DFT results

r²SCAN gives Na16W5Mo3O32 (Cmm2) a magnetic moment of 0.00 μB/formula unit.

r²SCAN gives Ba3Sr3Ca8 (C2/m) a magnetic moment of 0.77 μB/formula unit.